Simulation summary

MgNiRh2B in P4/mmm by r2SCAN → local magnetic moment on Ni 0.50 μ_B, local magnetic moment on Rh 0.22 μ_B, local magnetic moment on B -0.03 μ_B